First-principles data

Calculations on Ru2MoNiAl4 (P4mm) with PET-OMat-S (machine-learned potential) yield a unit cell volume (8 atoms) of 109.2 Å³ and a volume per atom of 13.65 Å³.